At the r2SCAN with HSE06 band edges level, substitutional yttrium on the barium site in Ba2LaAg5S6 [C2/m, #12] shows a (−1/+1) transition level above the valence band of 2.03 eV and a (−1/+1) transition level below the conduction band of 0.23 eV.
According to HSE06, substitutional potassium on the zirconium site in ferroelectric orthorhombic ZrO2 has a (−1/0) acceptor level above the valence band of 1.08 eV, a (−1/0) acceptor level below the conduction band of 4.43 eV, a (−3/−1) transition level above the valence band of 1.71 eV and a (−3/−1) transition level below the conduction band of 3.80 eV.